* Ba3Ir(CN)3 in P63/m: HSE06 with spin–orbit coupling undoped Seebeck coefficient with scattering by density of states (600 K) -942 μV/K, undoped Seebeck coefficient with scattering by density of states (900 K) -636 μV/K
* amorphous SnO$_2$-In$_2$O$_3$-SiO$_2$ (molar ratio 46.1:21.2:32.7): r2SCAN+rVV10 (remark: a learned potential made the glass) Cahill-Pohl minimum thermal conductivity at 300 K 0.94 W/(m K), Cahill-Pohl minimum thermal conductivity at high temperature 1.1 W/(m K), longitudinal speed of sound 5.08 km/s, transverse speed of sound 2.67 km/s